Simulation summary

1. Ba3(PO4)2 (R-3m), Y on Ba's site, site 3a at 0 0 0: r²SCAN with HSE06 band edges number of unpaired electrons in the +1 charge state 0.00, number of unpaired electrons in the 0 charge state 1, number of unpaired electrons in the -1 charge state 0.00, number of unpaired electrons in the -3 charge state 0.00
2. Ba2GaNbO6 (Fm-3m), Ga on Nb's site: r²SCAN with HSE06 band edges number of unpaired electrons in the 0 charge state 2, number of unpaired electrons in the -1 charge state 1, number of unpaired electrons in the -2 charge state 0.00
3. AuAsS (Pca21), N on S's site: r²SCAN+rVV10 with HSE06 band edges number of unpaired electrons in the 0 charge state 1, number of unpaired electrons in the -1 charge state 0.00
4. wurtzite CdSe (P63mc), Ni on Cd's site: r²SCAN+rVV10 with HSE06 band edges number of unpaired electrons in the +1 charge state 3, number of unpaired electrons in the 0 charge state 2
5. Ba2PtZrO6 (Fm-3m), Pt vacancy: r²SCAN with HSE06 band edges (remark: further charges may be stable) number of unpaired electrons in the 0 charge state 0.00, number of unpaired electrons in the -3 charge state 1, number of unpaired electrons in the -4 charge state 0.00
6. Ag2P3 (C2/m), S_P, site 8j at 0.17 0.38 0.68: r²SCAN with HSE06 band edges number of unpaired electrons in the +1 charge state 0.00, number of unpaired electrons in the 0 charge state 1, number of unpaired electrons in the -1 charge state 0.00
7. Na2Li(NH2)3 (P4_2/m), V_H, site 8k at 0.24 0.31 0.43: r²SCAN with HSE06 band edges number of unpaired electrons in the 0 charge state 1, number of unpaired electrons in the -1 charge state 0.00
8. Zr5Ti7O24 (Pc), V_Zr, site 2a at 0.78 0.25 0.72: r²SCAN with HSE06 band edges number of unpaired electrons in the +4 charge state 0.00, number of unpaired electrons in the +3 charge state 1, number of unpaired electrons in the +2 charge state 0.00, number of unpaired electrons in the 0 charge state 0.00, number of unpaired electrons in the -2 charge state 0.00, number of unpaired electrons in the -4 charge state 0.00
9. NaW2O5(AsO4) (P2_12_12_1), V_Na: r²SCAN with HSE06 band edges number of unpaired electrons in the +1 charge state 0.00, number of unpaired electrons in the 0 charge state 1, number of unpaired electrons in the -1 charge state 0.00
10. Ga3O3(PO4) (R3m), Mg_Ga: r²SCAN with HSE06 band edges (remark: further charges may be stable) number of unpaired electrons in the 0 charge state 1, number of unpaired electrons in the -1 charge state 0.00
11. α-P3N5 (C2/c), Cu_i: r²SCAN with HSE06 band edges number of unpaired electrons in the +2 charge state 1, number of unpaired electrons in the +1 charge state 0.00, number of unpaired electrons in the -1 charge state 0.00
12. CdInSbTe (R3m), V_Cd: r²SCAN+rVV10 with HSE06 band edges (remark: further charges may be stable) number of unpaired electrons in the -1 charge state 1, number of unpaired electrons in the -2 charge state 0.00
13. YCuTeS (P21/c), Fe on Cu's site: r²SCAN with HSE06 band edges (remark: further charges may be stable) number of unpaired electrons in the +2 charge state 5, number of unpaired electrons in the +1 charge state 4, number of unpaired electrons in the 0 charge state 3
14. La3Cu3Bi4 (I-43d), V_Bi: r²SCAN+rVV10 with HSE06 band edges number of unpaired electrons in the 0 charge state 1, number of unpaired electrons in the -1 charge state 0.00
15. Ba3Bi2(PO4)4 (C2/c), Ba on Bi's site: r²SCAN with HSE06 band edges (remark: further charges may be stable) number of unpaired electrons in the 0 charge state 1, number of unpaired electrons in the -1 charge state 0.00
16. CdInAsS (R3m), V_Cd: r²SCAN+rVV10 with HSE06 band edges (remark: further charges may be stable) number of unpaired electrons in the -1 charge state 1, number of unpaired electrons in the -2 charge state 0.00
17. Zn2BeO3 (Imm2), Li_Be: r²SCAN with HSE06 band edges (remark: further charges may be stable) number of unpaired electrons in the 0 charge state 1, number of unpaired electrons in the -1 charge state 0.00
18. rhombohedral BiAlO3 (R3c), N on O's site: r²SCAN with HSE06 band edges number of unpaired electrons in the +1 charge state 0.00, number of unpaired electrons in the 0 charge state 1, number of unpaired electrons in the -1 charge state 0.00
19. Sr4AlNbO8 (P21/c), O vacancy, site 4e at 0.05 0.71 0.87: r²SCAN with HSE06 band edges (remark: further charges may be stable) number of unpaired electrons in the +2 charge state 0.00, number of unpaired electrons in the +1 charge state 1, number of unpaired electrons in the 0 charge state 0.00
20. Sr3Ga4O9 (P-1), F_O, site 2i at 0.29 0.24 0.2: r²SCAN with HSE06 band edges number of unpaired electrons in the +1 charge state 0.00, number of unpaired electrons in the 0 charge state 1, number of unpaired electrons in the -1 charge state 0.00
21. HgCd2Se2S (Cmc2_1), Ni_Cd: r²SCAN+rVV10 with HSE06 band edges number of unpaired electrons in the +1 charge state 3, number of unpaired electrons in the 0 charge state 2
22. BaAl(BO3)F2 (P-62c), K on Ba's site: r²SCAN with HSE06 band edges (remark: further charges may be stable) number of unpaired electrons in the 0 charge state 1, number of unpaired electrons in the -1 charge state 0.00
23. CsAsSe2 (Pbca), As_Se, site 8c at 0.02 0.63 0.72: r²SCAN+rVV10 with HSE06 band edges number of unpaired electrons in the +1 charge state 0.00, number of unpaired electrons in the 0 charge state 1, number of unpaired electrons in the -1 charge state 0.00
24. 2H-MoSe2 (P63/mmc), interstitial Mo: r²SCAN+rVV10 with HSE06 band edges number of unpaired electrons in the +3 charge state 3, number of unpaired electrons in the +2 charge state 2, number of unpaired electrons in the +1 charge state 1, number of unpaired electrons in the 0 charge state 0.00, number of unpaired electrons in the -1 charge state 1, number of unpaired electrons in the -2 charge state 0.00